* 1T-SnSe2 (P-3m1): r²SCAN+rVV10 with the gap of HSE06, with independent particles highest principal refractive index n_max (1550 nm) 3.14